At the r²SCAN level, ScMg3In4 (space group No. 139) shows an electronic DOS at the Fermi energy of 0.42 per eV per atom.
According to r²SCAN, La7IrPt4 (space group No. 8) has an electronic DOS at the Fermi energy of 0.69 per eV per atom.
At the r²SCAN level, VGaAl (space group No. 65) shows an electronic DOS at the Fermi energy of 0.32 per eV per atom.
At the r²SCAN level, VRuB2 (space group Pmc21) shows an electronic DOS at the Fermi energy of 0.67 per eV per atom.